Computed values

α-NaFeO2-type SrHfN2(10-14) slab, N-terminated, with SrHf beneath, from the bulk band edges; hybrid DFT (HSE06); surface electron affinity 2.07 eV
Ti2Ru3As2(10-11) slab [No. 160], terminated by a half layer of As, with Ti beneath, from the bulk band edges; hybrid DFT (HSE06); surface electron affinity 2.86 eV
Sr2CuFeO3S(100) slab [No. 129], Sr2CuFeO3S-terminated, with Sr2CuFeO3S beneath, from the bulk band edges; DFT (r2SCAN); surface electron affinity 2.47 eV
MgB12C2 [Imma], (010) surface, ending in half a plane of Mg over BC, from the bulk band edges; hybrid DFT (HSE06); surface electron affinity 2.68 eV
β-MoO3(102) slab [No. 14], O-terminated, with MoO beneath, from the bulk band edges; DFT (r2SCAN); surface electron affinity 6.35 eV; vs measured: MoO3 (Pnma): surface electron affinity 6.4 eV
Na2Cu2ZrS4(20-1) slab [No. 12], Cu-terminated, with Na beneath, from the bulk band edges; hybrid DFT (HSE06); surface electron affinity 3.72 eV
C12H8N4S4Zn [C2/c], (110) surface, ending in H over S (out of CS), S, C (out of CS), S and C, from the bulk band edges; r²SCAN+rVV10; surface electron affinity 2.81 eV
SnO(SO4) [No. 15], (110) slab, O-terminated, with OS beneath, from the bulk band edges; hybrid DFT (HSE06); surface electron affinity 5.88 eV
Sb4Se3S3 [P21/m], (10-1) surface, ending in Se over Se, from the bulk band edges; hybrid DFT (HSE06); surface electron affinity 4.50 eV
ordered BaHf0.75Ti0.25O3(100) slab [No. 38], BaO-terminated, with HfO2, BaO, HfO2, BaO and HfO2 beneath, from the bulk band edges; hybrid DFT (HSE06); surface electron affinity 0.07 eV
MoSSe [No. 58], 2D slab, number of layers: 1; rVV10; surface electron affinity 4.20 eV
Y2CrO6(20-1) slab [No. 15], terminated by 2 O, with O beneath, from the bulk band edges; DFT (r2SCAN); surface electron affinity 5.04 eV
NaGdO2(100) slab [No. 141], NaGdO2-terminated, with NaGdO2 beneath, from the bulk band edges; DFT (r2SCAN); surface electron affinity 0.14 eV
Ba3MgGe2(010) slab [No. 72], 7.7 Å thick; hybrid DFT (HSE06); surface electron affinity 1.66 eV
CuZnF4 [C2/c], (101) surface, ending in 2 F over CuZn, from the bulk band edges; DFT (r2SCAN); surface electron affinity 5.72 eV
AlGeO3(10-10) slab [No. 162], AlO2-terminated, with Ge2O2 beneath, from the bulk band edges; DFT (r2SCAN); surface electron affinity 2.84 eV